| Crystal | Space group | System | experiment | Theory | Remark | Result |
|---|---|---|---|---|---|---|
| distrontium stannate | P4_2/ncm, No. 138 | holes | - | r2SCAN + spin-orbit coupling | The holes are so heavy that they may hop rather than move in bands, which the calculation assumes | Seebeck coefficient at 300 K (doping 1e+18 per cm³) 726 μV/K; Seebeck coefficient at 300 K (doping 1e+19 per cm³) 528 μV/K; Seebeck coefficient at 300 K (doping 1e+20 per cm³) 335 μV/K; Seebeck coefficient at 300 K (doping 1e+21 per cm³) 162 μV/K |
| MgMn6O12 | Cc | - | - | DFT-HSE06 | - | sizes of the largest moments within atomic spheres (Mn) 3.25 μB |
| YAgSi | P-62m, No. 189 | holes | - | HSE06 + spin-orbit coupling | - | Seebeck coefficient at 600 K (doping 1e+18 per cm³) -21 μV/K; Seebeck coefficient at 600 K (doping 1e+19 per cm³) -20 μV/K; Seebeck coefficient at 600 K (doping 1e+20 per cm³) -11 μV/K; Seebeck coefficient at 600 K (doping 1e+21 per cm³) 53 μV/K |
| VW2Te2Se4 | P3m1 | - | - | DFT-HSE06 | - | theoretical band gap 0.37 eV |
| Cr2CoRh | I4/mmm, No. 139 | - | - | DFT-r2SCAN | - | formation energy 0.04 eV per atom |
| Ti6AlSi | P-6m2, No. 187 | - | - | DFT-r2SCAN | - | bulk modulus 130 GPa |
| niobium(IV) chloride | C2/m, No. 12 | - | - | r2SCAN+rVV10 | - | theoretical least direct gap 1.26 eV |
| ZnIr2Sn2 | P-3m1, No. 164 | on the lattice of MgIr2Sn2 | - | DFT-HSE06 | - | lowest optical phonon at the zone centre (negative if imaginary) 65.27 cm⁻¹ |
| Sc6PdP2S3 | C2/m, No. 12 | - | - | DFT-r2SCAN | - | states at the Fermi level per eV per atom of its element (Sc 3d) 0.71; states at the Fermi level per eV per atom of its element (Pd 4d) 0.098; states at the Fermi level per eV per atom of its element (P 3p) 0.053; states at the Fermi level per eV per atom of its element (S 3p) 0.046 |
| Ta3Ga2 | P4/mbm, No. 127 | - | - | a learned potential, on slabs that it relaxed and DFT didn't | - | mean surface energy of the equilibrium shape, from slabs that a learned potential relaxed and DFT didn't 2.71 J/m²; share of the equilibrium shape on its main form of face, from slabs that a learned potential relaxed and DFT didn't 52.5 %; flatness of the equilibrium shape, from slabs that a learned potential relaxed and DFT didn't 1.01; elongation of the equilibrium shape, from slabs that a learned potential relaxed and DFT didn't 1; sphericity of the equilibrium shape, from slabs that a learned potential relaxed and DFT didn't 0.97 |
| tetragonal lanthanum oxide fluoride | - | at 600 K | - | DFT-r2SCAN | - | frequency below which heat is carried (50%) 81 cm-1; frequency below which heat is carried (90%) 333 cm-1 |
| AlPbO3 | P-31m, No. 162 | - | - | MACE-MPA-0 (machine-learned potential) | - | lowest optical phonon at the zone centre (negative if imaginary) -86.62 cm⁻¹ |
| Ba4GaNbO8 | P2_1/c, No. 14 | - | - | DFT-HSE06 | - | theoretical least direct gap 4.69 eV; theoretical band gap with spin-orbit coupling 4.68 eV |
| Freon 12 | Fdd2, No. 43 | at 6 GPa | - | HSE06+D3(BJ) | - | theoretical band gap 7.25 eV |
| zinc monosulfide | P3m1, No. 156 | +2.4% biaxial strain in the (0001) plane | unstrained ZnS (phase not stated): electronic permittivity = 5.2, refractive index = 2.26 (below the gap); unstrained ZnS (wurtzite, P63mc): size of the birefringence = 0.004 (single crystal, at 1400 nm) | DFT-PBEsol | - | lowest optical phonon at the zone centre (negative if imaginary) 33.55 cm⁻¹; mean electronic relative permittivity 6.084; long-wavelength refractive index (mean over directions) 2.466; birefringence (extraordinary less ordinary index) -0.026 |
| La7CuBr12 | R-3, No. 148 | - | - | r2SCAN+rVV10 | - | formation energy -1.84 eV per atom |
| cubic BaSe(100) deposited on tetragonal MnF2(100), lattice match 2 | - | - | - | r2SCAN+rVV10 with HSE06 band edges | - | valence offset (film less substrate) 1.55 eV; conduction offset (film less substrate) -0.602 eV |
| Mg2CdTeSe2 | Cmc2_1, No. 36 | - | - | r2SCAN+rVV10 and r2SCAN | - | largest longitudinal e 0.33 C/m²; largest longitudinal d 7.5 pC/N; largest shear d 12.4 pC/N; size of hydrostatic d 0.1 pC/N; largest longitudinal g 97.3 mV m/N; largest thickness coupling k2 1.9 % |
| YPSe2S2 | P-1, No. 2 | - | - | r2SCAN+rVV10 and r2SCAN | - | electron Frohlich coupling 1.19; electron polaron binding 37 meV; electron polaron mass 1.0 m_e; hole Frohlich coupling 1.52; hole polaron binding 48 meV; hole polaron mass 1.9 m_e |
| rhombohedral sodium metaniobate | R3c, No. 161 | - | NaNbO3 (lueshite, Pbcm): density = 4.44 g/cm³ | r2SCAN+rVV10 | - | density 4.60 g/cm³; energy above competing phases -51 meV/atom; cohesive energy 6.07 eV/atom |
| TlPaF6 | R-3m | - | - | DFT-r2SCAN | - | mean Bader basin volume (Tl) 29.7 Å³; mean Bader basin volume (Pa) 15.9 Å³; mean Bader basin volume (F) 17.3 Å³ |
| La4AuAsS2 | P2/m, No. 10 | - | - | r2SCAN+rVV10 | - | volume 27.4 Å³ per atom |
| TaNiB2(2 0 1) | Pnma, No. 62 | no spin | - | DFT-r2SCAN | - | surface energy 3.07 J/m² |
| Tl2BaTiF8 | P2/m, No. 10 | - | - | DFT-r2SCAN | - | electron density of states mass 13 m_e; effective density of conduction states at 300 K 1.2e+21 per cm³; distance to the next conduction band 0.04 eV; hole mass 2.4 m_e; hole density of states mass 3.3 m_e; effective density of valence states at 300 K 1.5e+20 per cm³ |